First-principles data

| formula | space group | system | theory | surface formation energy [J m-2] |
|---|---|---|---|---|
| P1 Sn2 Ti6 (10-10) | P-62m | outermost layer Ti, subsurface Sn | r2SCAN | 1.80 |